r²SCAN+U run on Ca(VxAl1−x)2O4 (x = 0.75) (P21/c), randomly mixed alloy finished: E_mix = 8.7 meV per atom, regular-solution interaction parameter = 0.162 eV per shared site, crystal density = 4.47 g/cm^3, departure of the cell volume from Vegard's law (positive if larger) = 0.1 %
rigid-ion Morse (force field) run on B1 SrO, under uniaxial strain of -1.6% in the [111] direction finished: ΔE vs. the undeformed cell = 1.008 meV per atom, axial stress under uniaxial loading (tensile positive) = -1.160 GPa
r²SCAN+rVV10 run on Rb2MnCrS4 (Fddd) finished: per-axis rms displacement of Rb atoms from equilibrium at 298 K = 0.165 Å, per-axis rms displacement of Mn atoms from equilibrium at 298 K = 0.137 Å, per-axis rms displacement of Cr atoms from equilibrium at 298 K = 0.119 Å, per-axis rms displacement of S atoms from equilibrium at 298 K = 0.143 Å
r2SCAN run on GaBiO3 (R3c) finished: average self-force constant of Bi = 190 N/m, average self-force constant of Ga = 249 N/m, average self-force constant of O = 172 N/m
PBEsol run on PbHfMg2 (P4/mmm), sheared by +4.5% between the [100] and [001] axes finished: near-Fermi-level density of states (DOS, window half-width ≈ 0.2 eV) = 0.462 states/eV per atom, ⟨v_F⟩ = 5.853 10⁵ m/s, ΔE vs. the undeformed cell = 6.704 meV per atom, shear stress σ_s = 2.211 GPa
r2SCAN run on alpha-AlCaF5 finished: C46 = -17.2 GPa
r2SCAN run on Au6Ge2Sb (C2/m), 121Sb Mössbauer resonance finished: Sb IS vs. InSb = -2.26 mm/s, quadrupole coupling eQV_zz at the Sb site = 3.60 mm/s, V_zz(Sb) = -8.21 ×10²¹ V/m², asymmetry parameter η of the Sb EFG tensor = 0.14
r2SCAN run on TiCdTeO6 (P-31c) finished: average electron effective mass = 0.91 m_e
HSE06 + SOC run on Y2S3 (Pnma), valence-band holes finished: maximum power factor divided by relaxation time at 300 K with a Seebeck coefficient magnitude of at least 100 μV/K = 5.4 ×10¹⁰ W/(m K² s)
HSE06 + SOC run on InTeSe3 (P21/m) finished: thermopower of the undoped material at 300 K assuming DOS-proportional scattering = -5 uV/K, thermopower of the undoped material at 600 K assuming DOS-proportional scattering = -11 uV/K, thermopower of the undoped material at 900 K assuming DOS-proportional scattering = -17 uV/K
r2SCAN run on MgCu2SiSe3S (Cm) finished: total (electronic + ionic) dielectric constant = 9
r²SCAN+rVV10 run on C13H12ClN3O3S (P-1) finished: m_e* at 17° from [111] = 3.9 m_e, effective mass of electrons at an angle of 20° to the crystallographic b axis = 5.5 m_e, m_e* at 18° from [10−1] = 26 m_e
r2SCAN run on MgYO (Cmce) finished: bulk elastic modulus = 59 GPa
PBEsol run on ordered Ga0.5Al0.5P (P2/m) finished: bulk elastic modulus = 78 GPa
r2SCAN run on Cs2CdCr4O14·2H2O (P-1) finished: largest ω_LO among the polar modes = 3466 cm-1
HSE06 run on BaSrMgWO6 (F-43m) finished: computed VBM–CBM gap = 4.3 eV
r2SCAN run on RuSrO3 (P21/m) finished: C11 = 175 GPa, C12 = 75.7 GPa, C13 = 97.0 GPa, C22 = 324 GPa, C23 = 89.0 GPa, C33 = 241 GPa
r²SCAN+U run on spinel In2MnO4, at a temperature of 600 K finished: wavenumber below which modes carry 50% of the heat in a polycrystal with 100 nm grains = 72 cm-1, wavenumber below which modes carry 90% of the heat in a polycrystal with 100 nm grains = 181 cm-1
r2SCAN run on ZrNb2Ge (Cmcm) finished: unscreened plasma energy of the conduction electrons = 4.07 eV, lowest principal unscreened plasma frequency = 2.44 eV, ħω of the lowest plasmon = 18.77 eV, localised surface plasmon Q factor (−ε_1/ε_2) for 633 nm light = 0.12, fraction of incident sunlight absorbed by an opaque specimen = 39 %, VLT (10 nm film) = 22 %
HSE06 + SOC run on InxGa1−xAs (x = 0.3125)/InxGa1−xP (x = 0.5), strained to AlP0.625Sb0.375 (001) finished: valence band offset ΔE_v (positive if lower in the second layer) = 0.482 eV, computed band gap E_g of the first layer = 0.834 eV, computed band gap E_g of the second layer = 1.788 eV
r2SCAN run on SnAg3P7 (P21/m) finished: C46 = -11.5 GPa
r2SCAN run on B2PSb (R3m), under uniaxial strain of -1% in the [11-20] direction finished: avg. transverse strain ε_T = 0.135 %
r2SCAN run on Sn3Zr5B (P63/mcm) (remark: metallic, and in good metals electrons carry most of the heat) finished: electronic contribution to the thermal conductivity at 300 K (Wiedemann–Franz law) = 13 W m-1 K-1, B/G ratio = 1.42, longitudinal sound velocity v_L = 5.52 km/s, transverse elastic wave velocity v_t = 3.33 km/s, average elastic wave velocity v_m = 3.68 km/s, T_Debye = 400 K, minimum lattice thermal conductivity = 0.90 W m-1 K-1
HSE06 run on ThInRbBr6 (P-31c) finished: computed direct gap E_g^dir = 4.41 eV, computed E_g^SOC = 4.30 eV, computed SOC-corrected minimum direct gap = 4.33 eV
r2SCAN run on Pt2Ca3Si4 (C2/m) finished: average atomic basin volume of calcium from Bader analysis = 13.9 Å^3, average atomic basin volume of platinum from Bader analysis = 32.0 Å^3, average atomic basin volume of silicon from Bader analysis = 20.9 Å^3
r2SCAN run on Ni3Sr3Si7 (Amm2) finished: reflectance at 450 nm = 44 %, reflectance at 550 nm = 43 %, reflectance at 633 nm = 47 %, reflectance at 650 nm = 48 %
r²SCAN+rVV10 run on C14H8N2 (P21), at 1.5 GPa (remark: doubtful: this method may have relaxed the cell to another structure than the given one) finished: computed minimum direct band gap = 2.697 eV
mBJ run on Pb3BeSTe3 (R3m) finished: average electron effective mass = 1.26 m_e
r²SCAN+rVV10 run on CuC4ONH7Cl (C2/m) finished: hull distance = 221 meV per atom, cohesive energy = 4.31 eV/atom, crystal density = 2.03 g/cm^3
r2SCAN run on ordered Mg0.2Cd0.6Hg0.2Se0.2Te0.8 (Cm) finished: hole effective mass (harmonic mean over directions) = 0.222 m_e, ω_max(Γ) of the simulation cell = 254.4 cm-1, alloy formation enthalpy from the Imm2 parent compounds Cd4HgSeTe4 and Mg4HgSeTe4 = 5.624 meV per atom
HSE06 + SOC run on ilmenite SnCdO3 (R-3), negative charge carriers (e⁻) finished: thermopower at 300 K for a doping level of 1e+18 cm⁻³ = -303 uV/K, thermopower at 300 K for a doping level of 1e+19 cm⁻³ = -127 uV/K, thermopower at 300 K for a doping level of 1e+20 cm⁻³ = -33 uV/K
r²SCAN+rVV10 with HSE06 band edges run on In2AgSbTe2 (Cmc21), silver vacancy (V_Ag), at the defect's most favorable μ limit finished: ΔH_f (E_F = E_VBM + E_g/2) = 0.31 eV